1. FeCo₂RhN in #123: r2SCAN formation energy from the elements 0.0 eV/atom
2. AuInSe₂ in #121, gap: HSE06, wavelength: 248, thickness: 500: r2SCAN with independent particles and HSE06's gap polarization-dependent absorption edge shift 0.20 eV, α(248 nm) 98.72 per μm, theoretical maximum solar cell efficiency for a film 500 nm thick 6.3 %, ε∞ (IPA) 7.09
3. Ga₂SeS in #160: GAM (remark: doubtful: it includes the strain energy of another functional's geometry) formation energy from the elements -0.5 eV/atom
4. half-Heusler YPdBi in F-43m: the relaxation of a second structure type (r2SCAN) change in DFT band gap on transformation to the ZrBeSi-type structure -0.18 eV, volume change on transformation to the ZrBeSi-type structure -3.4 %
5. BSeF in #160: r2SCAN no 2.320, n (E ∥ c) 1.604
6. Ba₇SrCu₇CoO₂₄ in #160: r2SCAN PDOS(EF) of barium 5d orbitals per eV per atom of Ba 0.031, PDOS(EF) of strontium 4d orbitals per eV per atom of Sr 0.029, PDOS(EF) of copper 3d orbitals per eV per atom of Cu 0.39, PDOS(EF) of cobalt 3d orbitals per eV per atom of Co 0.31, PDOS(EF) of oxygen 2p orbitals per eV per atom of O 0.87
7. PdAu₅In₂ in #55: r2SCAN volume-normalized absorption cross section of a small nanosphere in water (400–700 nm) 23 μm²/μm³, volume-normalized absorption cross section of a small nanosphere in water (700–1350 nm) 4.3 μm²/μm³
8. SrCaRh₂Si₂ in #99: r2SCAN PDOS(EF) of strontium 4d orbitals per eV per atom of Sr 0.64, PDOS(EF) of calcium 3d orbitals per eV per atom of Ca 0.46, PDOS(EF) of rhodium 4d orbitals per eV per atom of Rh 0.25, PDOS(EF) of silicon 3p orbitals per eV per atom of Si 0.29
9. Mg₂GaPN₄ in #31: r2SCAN formation energy from the elements -1.0 eV/atom
10. Ba₂Au₃Zn₄Sn in #115: r2SCAN principal EFG component Vzz at the Ba site -0.50 ×10²¹ V/m², EFG asymmetry parameter η at the Ba site 0.51, Ba quadrupolar coupling magnitude 2.87 MHz, highest nuclear quadrupole resonance frequency of barium 1.50 MHz, principal EFG component Vzz at the Sn site -19.9 ×10²¹ V/m², EFG asymmetry parameter η at the Sn site 0.00
11. CaMg₂AsP in #156: r2SCAN B0 58 GPa
12. HfZrPd₂Cu₂Ga₂ in #115: r2SCAN EFG asymmetry parameter η at the Pd site 0.99, Pd quadrupolar coupling magnitude 8.46 MHz, highest nuclear quadrupole resonance frequency of palladium 2.24 MHz, principal EFG component Vzz at the Cu site -0.47 ×10²¹ V/m², EFG asymmetry parameter η at the Cu site 0.57, Cu quadrupolar coupling magnitude 2.49 MHz
13. RbPuO3Cl in P21/m: r2SCAN magnitude of the Pu spin magnetic moment with spin-orbit coupling 1.48 Bohr magnetons
14. InAlBP₃ in #31: r2SCAN formation energy from the elements -0.3 eV/atom
15. Rb2LiAsS4 in Fddd: r2SCAN+rVV10 electron effective mass m* 3.00 mₑ
16. Ni₈Pt in #139: r2SCAN cell volume per atom 11 Å^3/atom
17. Ti₅GeSb₃ in #193: r2SCAN DOS at EF with SOC 0.60 per eV per atom
18. Ta₂Ni₃S₈ in #55: r2SCAN S rms displacement from equilibrium along a, ⟨u_a²⟩^(1/2), at 298 K 0.086 Å, b-axis RMS displacement of S at 298 K 0.084 Å, 298 K rms displacement ⟨u_c²⟩^(1/2) of sulfur atoms 0.081 Å
19. Ag₂SbS₃ in #71: r2SCAN ρλ along the worst axis 38.3 ×10⁻¹⁶ Ω m²
20. NaAlSeS in #24: r2SCAN shifted to the HSE06 gap direct absorption onset at α = 1 μm⁻¹ 4.29 eV, computed onset–gap separation (E_onset − E_gap) 0.12 eV, direct absorption onset at α = 10 μm⁻¹ 5.09 eV, direct-transition absorption coefficient α(589 nm) 0.00 per μm, ideal solar cell efficiency for a 0.5 μm thick absorber with direct absorption only 0.0 %
21. Ni5RhPt6 in Immm: r2SCAN ρλ along the worst axis 9.55 ×10⁻¹⁶ Ω m², current spin polarization 14 %
22. Sr₃V₂O₈(011̄2) (R3̄m)/KLaO₂(101̄4) (R3̄m) junction: r2SCAN+rVV10 interfacial work of separation 0.73 J/m², closest atomic contact across the interface 2.39 Å, interfacial dipole shift 0.37 eV
23. a-In₁₂Te₇₁Se₆S₁₁ (at.%): r2SCAN+rVV10 (remark: a learned potential made the glass; the alloy has partly unmixed) specific mass 5.56 g cm⁻³
24. SrNaN in #107: WC softest optical mode frequency at q = 0 (negative if unstable) -50.59 cm⁻¹